DFT results

r2SCAN meta-GGA gives RbCsSbF5 (Cmcm, orthorhombic) a splitting of the top two valence bands of 0.03 eV.

r2SCAN+rVV10 predicts that a MgI2(01-11)/SrCaSn(001) junction has an interface separation energy of 0.58 J m⁻², a minimum distance across the interface d_min of 2.65 Å and an interface dipole potential of 0.46 eV.

PET-OMat-S (machine-learned potential) gives Pd2NiGa (P4/mmm) (remark: without LO-TO splitting) an ω_max(Γ) of 225 cm⁻¹.

HSE06 hybrid DFT predicts that In substituting for Mg in MgY3Zn4 (R-3m) (1 in 4) has a density of states within about 0.4 eV of the Fermi energy of 0.464 states/eV per atom.